- Sr$_{3}$GeO$_{5}$ (I4cm): r2SCAN meta-GGA (remark: signs depend on the cell's orientation) ions' part of the Pockels coefficient (r13) 3.95 pm/V, ions' part of the Pockels coefficient (r33) -1.72 pm/V, ions' part of the Pockels coefficient (r51) 0.99 pm/V
- lutetium copper sulfide LuCuS$_{2}$ (P3m1): r2SCAN meta-GGA (remark: signs depend on the cell's orientation) ions' part of the Pockels coefficient (r33) -0.12 pm/V, ions' part of the Pockels coefficient (r22) -1.21 pm/V, ions' part of the Pockels coefficient (r51) 0.96 pm/V, ions' part of the Pockels coefficient (r13) 0.50 pm/V
- Ag$_{2}$InBS$_{4}$ (I-4): r2SCAN meta-GGA (remark: signs depend on the cell's orientation) ions' part of the Pockels coefficient (r51) 0.09 pm/V, ions' part of the Pockels coefficient (r41) -1.66 pm/V, ions' part of the Pockels coefficient (r13) -0.01 pm/V, ions' part of the Pockels coefficient (r63) -0.93 pm/V
- ZnBeS2 (P-4m2): r2SCAN meta-GGA (remark: signs depend on the cell's orientation) ions' part of the Pockels coefficient (r51) 0.05 pm/V, ions' part of the Pockels coefficient (r13) -0.21 pm/V